Calculated properties

At the DFT (r2SCAN) level, intermetallic Y₂RuCu (Fm-3m, cubic) shows an energy above hull of 10 meV/atom, a cohesive energy of 4.91 eV/atom, a states at Fermi level of 0.54 per eV per atom, an unenhanced Sommerfeld coefficient of 5.04 mJ/(mol K²) and a density of 7.09 g/cm³.

At the DFT (r2SCAN) level, amorphous nickel-zirconium-titanium-phosphorus (34 at.% Ni, 25 at.% Zr, 24 at.% Ti and 17 at.% P) (remark: a learned potential made the glass) shows a vibrational entropy at 300 K of 3.66 k_B per atom and a zero-point energy of 36.5 meV/atom.

At the r2SCAN+rVV10 level, Mg₂HgSe₃ (magnesium mercury selenide) (Cc, monoclinic) shows an isochoric heat capacity (50 K) of 55.2 J/(mol K), an isochoric heat capacity (100 K) of 96.0 J/(mol K), an isochoric heat capacity (200 K) of 130.2 J/(mol K), an isochoric heat capacity (298 K) of 139.8 J/(mol K), an isochoric heat capacity (600 K) of 147.0 J/(mol K) and an isochoric heat capacity (1000 K) of 148.8 J/(mol K).

According to DFT (r2SCAN), C₃PZr₄ (Pm-3m, cubic) has a mean linear thermal expansion coefficient at 300 K of 8.492 10⁻⁶/K, a mean Grüneisen parameter at 300 K of 2.170, a heat capacity at constant pressure at 300 K of 165.84 J/(mol K) and an entropy at 298.15 K of 168.56 J/(mol K).

According to PBEsol+DMFT, SrMnCoP2 (I-4m2) (on the lattice of SrMnIrP2) has an electronic heat capacity coefficient γ of 8.090 mJ/(mol K²).

According to r2SCAN+rVV10, Ca₈SSb₅ (I-4, tetragonal) has an energy above hull of 52 meV/atom, a cohesive energy of 3.83 eV/atom, a states at Fermi level of 0.46 per eV per atom, an unenhanced Sommerfeld coefficient of 15.0 mJ/(mol K²), a density of 3.95 g/cm³ and a formation energy with spin-orbit coupling of -1.350 eV/atom.

At the DFT (r2SCAN) level, YFe₃CoB (yttrium iron cobalt boride) (P6/mmm, hexagonal) shows an energy above hull of 81 meV/atom, a cohesive energy of 5.01 eV/atom, a states at Fermi level of 0.42 per eV per atom, an unenhanced Sommerfeld coefficient of 5.88 mJ/(mol K²) and a density of 6.86 g/cm³.

At the DFT (r2SCAN) level, intermetallic Sc₄Pt₂In (P6₃/mmc, hexagonal) shows an energy above hull of 79 meV/atom, a cohesive energy of 5.19 eV/atom, a states at Fermi level of 0.66 per eV per atom, an unenhanced Sommerfeld coefficient of 10.92 mJ/(mol K²), a density of 8.04 g/cm³ and a formation energy with spin-orbit coupling of -0.918 eV/atom.

At the DFT (r2SCAN) level, CHf₄KN₄ (R-3m, rhombohedral) shows an energy above hull of 6 meV/atom, a cohesive energy of 6.89 eV/atom, a states at Fermi level of 0.09 per eV per atom, an unenhanced Sommerfeld coefficient of 2.1 mJ/(mol K²), a density of 10.39 g/cm³ and a formation energy with spin-orbit coupling of -1.585 eV/atom.

According to first-order quasi-harmonic phonons in HSE06 (with r2SCAN's k-mesh correction), Bi2W3O10(TeO3)2 (C2/c) has a mean linear thermal expansion at 300 K by HSE06 of 8.8 10⁻⁶/K, a mean linear thermal expansion from 300 to 1000 K by HSE06 of 9.3 10⁻⁶/K, a mean Grüneisen parameter at 300 K by HSE06 of 0.49, a thermal pressure coefficient at 300 K by HSE06 of 1.08 MPa/K, a Reuss bulk modulus at 300 K by HSE06 of 38.5 GPa and a heat capacity at constant pressure at 300 K by HSE06 of 437 J/(mol K).

At the r2SCAN+rVV10 level, CaYCuTe3 (P21/m) shows a vibrational entropy (50 K) of 40.2 J/(mol K), a vibrational entropy (100 K) of 106.8 J/(mol K), a vibrational entropy (200 K) of 197.4 J/(mol K), a vibrational entropy (298 K) of 254.4 J/(mol K), a vibrational entropy (600 K) of 357.6 J/(mol K) and a vibrational entropy (1000 K) of 433.8 J/(mol K).

At the DFT (r2SCAN) level, La2Ni4P3 (I-4m2) shows an energy above hull of 61 meV/atom, a cohesive energy of 5.08 eV/atom, a states at Fermi level of 0.28 per eV per atom, an unenhanced Sommerfeld coefficient of 5.94 mJ/(mol K²) and a density of 6.84 g/cm³.

At the DFT (r2SCAN) level, intermetallic Co₂Ga (Pnma, orthorhombic) shows an energy above hull of 62 meV/atom, a cohesive energy of 4.16 eV/atom, a states at Fermi level of 0.36 per eV per atom, an unenhanced Sommerfeld coefficient of 2.55 mJ/(mol K²) and a density of 8.71 g/cm³.

According to r2SCAN+rVV10, amorphous As₃Se₇ (remark: a learned potential made the glass) has a vibrational entropy at 300 K of 5.15 k_B per atom and a zero-point energy of 25.6 meV/atom.

According to a learned potential, harmonic, on a structure that the potential relaxed and DFT didn't, intermetallic LaPd₂Al₂ (P4/nmm, tetragonal) has a ratio of the lowest phonon gap's upper edge to its lower (1 if there is no gap) by a learned potential of 1.62, a zero-point energy by a learned potential of 30.5 meV per atom and a vibrational entropy at 298 K by a learned potential of 180.5 J/(mol K).

According to DFT (r2SCAN), Ce₃NiSi₃ (cerium nickel silicide) (Imm2, orthorhombic) has an energy above hull of 19 meV/atom, a cohesive energy of 5.12 eV/atom, a states at Fermi level of 1.09 per eV per atom, an unenhanced Sommerfeld coefficient of 17.99 mJ/(mol K²) and a density of 6.06 g/cm³.